Compound; Symmetry; Theory; Result
Ga3NPAs; Cm; MACE-MPA-0 (machine-learned potential); "unit cell volume 220.2 Å³; number of atoms in the cell 12; volume per atom 18.35 Å³"
TlPuGeS4; P-1; r²SCAN+rVV10; "cell volume V (Z = 2) 353.2 Å³; volume per atom 25.23 Å³"
Ge6S2SeTe3; Pmmm; r2SCAN; "unit cell volume 285.6 Å³; number of formula units Z 1; volume per atom 23.80 Å³"
MnVCS; P3m1; PBEsol; unit cell volume (8 atoms) 84.00 Å³
YPtTiTe5; P21/m; r²SCAN+rVV10; volume of the conventional unit cell (64 atoms) 1809 Å³
LuCuSb2; P4/nmm; PBEsol; cell volume (8 atoms) 169.1 Å³
Sc2SbTe; R-3m; LDA; unit cell volume (hexagonal axes, Z = 3) 287.8 Å³
cristobalite-type BPO4; -; PBEsol+D3; "unit cell volume 119.3 Å³; number of formula units Z 2"